vdW-DF-cx predicts that BaCaZnCd [F-43m] (on the lattice of BaCaZnIn) has an electronic DOS in a window of about ±0.2 eV centered on the Fermi energy of 0.788 states/eV per atom and an average v_F of 4.031 10⁵ m/s.